{"compound": "RuRh5Pd2", "space_group": "I4/mmm", "method": "DFT (r2SCAN)", "reflectance (λ = 450 nm) [%]": 76, "reflectance (λ = 550 nm) [%]": 80, "reflectance (λ = 633 nm) [%]": 81, "reflectance (λ = 650 nm) [%]": 81}
{"compound": "amorphous Ge41As28Te31", "method": "r2SCAN+rVV10", "remark": "a learned potential made the glass", "harmonic specific heat at 500 K [kJ/(kg K)]": 0.272, "harmonic specific heat at 600 K [kJ/(kg K)]": 0.273}
{"compound": "cubic PbVO3", "space_group": "Pm-3m", "method": "r2SCAN+U", "free-carrier plasma energy without interband screening [eV]": 3.16, "lowest plasmon energy ħω_pl [eV]": 1.17, "width of the transparency window above the plasmon [eV]": 0.68, "solar-weighted absorptance of an optically thick sample [%]": 69, "VLT (10 nm film) [%]": 68, "mean imaginary part of the interband dielectric function from 800 to 2500 nm": 0.68}
{"compound": "AgIn2AsSe2", "space_group": "I-4m2", "method": "hybrid DFT (HSE06)", "calculated direct gap Eg^dir [eV]": 0.54, "calculated SOC-corrected band gap [eV]": 0.45, "calculated smallest direct gap including spin–orbit coupling (SOC) [eV]": 0.45}
{"compound": "Ti3TaPd", "space_group": "C2/m", "method": "DFT (r2SCAN)", "EFG tensor eigenvalue Vzz for Ta [×10²¹ V/m²]": 2.29, "Ta-site field-gradient asymmetry parameter": 0.97, "magnitude of the Ta quadrupole coupling constant [MHz]": 176, "highest-frequency Ta NQR line [MHz]": 33.8, "EFG tensor eigenvalue Vzz for Pd [×10²¹ V/m²]": 8.43, "Pd-site field-gradient asymmetry parameter": 0.78}
{"compound": "Bi2P4O13", "space_group": "C2/c", "method": "DFT (r2SCAN)", "⟨q_Bader⟩(Bi) [e]": 2.22, "⟨q_Bader⟩(P) [e]": 3.89, "⟨q_Bader⟩(O) [e]": -1.54}
{"compound": "MnVS4", "space_group": "P2/m", "method": "r2SCAN+rVV10", "volume-normalised absorption cross-section of a small spherical particle in water over 400–700 nm [μm²/μm³]": 13, "volume-normalised absorption cross-section of a small spherical particle in water over 700–1350 nm [μm²/μm³]": 5.8}
{"compound": "dolomite-type SrSn(BO3)2", "method": "DFT (r2SCAN)", "square root of the c-axis mean-square displacement (MSD) of O at 298 K [Å]": 0.106, "rms vibrational amplitude of oxygen in a direction perpendicular to c at 298 K [Å]": 0.083}
{"compound": "Ge", "system": "Ag_i migration, q=+1", "method": "DFT (r2SCAN)", "activation energy for 3D migration [eV]": 0.25}
{"compound": "Cs4Pa3Si4O17", "space_group": "C2/m", "method": "hybrid DFT (HSE06)", "max abs(m) in Pa atomic spheres [Bohr magnetons]": 0.38}
{"compound": "LiGeBO4", "space_group": "I-4", "system": "H_i defect, in the growth that favours it most", "method": "r2SCAN with HSE06 band edges", "defect formation energy at mid-gap [eV]": 1.18}
{"compound": "Mg4IrPt2", "space_group": "R-3m", "method": "DFT (r2SCAN)", "interband part of Im ε(ω) at a photon energy of 3 eV": 8.4, "interband part of Im ε(ω) at a photon energy of 5 eV": 4.5}
{"compound": "ScMgBi2", "space_group": "R3m", "method": "r2SCAN+rVV10", "interband part of Im ε(ω) at a photon energy of 3 eV": 13, "interband part of Im ε(ω) at a photon energy of 5 eV": 7.9}
{"compound": "Ba2MgRhO6", "space_group": "Fm-3m", "method": "r2SCAN with spin–orbit coupling", "magnetocrystalline anisotropy constant [MJ/m³]": 0.52, "E_MCA [meV per magnetic atom]": 0.42}
{"compound": "Nb2ZnC", "space_group": "P63/mmc", "system": "+2% biaxial strain in the (10-10) plane, other dimensions held", "method": "DFT (r2SCAN)", "mean density of states in a window of roughly ±0.2 eV centred on EF [states/eV per atom]": 0.354, "energy difference ΔE with respect to the unstrained lattice [meV atom⁻¹]": 13.24, "average in-plane stress (tensile positive) [GPa]": 7.026}
{"compound": "CoRhSi", "space_group": "Cmcm", "method": "DFT (r2SCAN)", "plasma energy [eV]": 2.32, "rms electron group velocity at EF [×10⁵ m/s]": 2.09, "figure of merit ρ0λ [×10⁻¹⁶ Ω m²]": 22.3, "lowest free-carrier plasma energy [eV]": 2.15, "plasma frequency along the direction where it is highest [eV]": 2.49, "resistivity scaling figure of merit ρλ for the best axis [×10⁻¹⁶ Ω m²]": 19.8}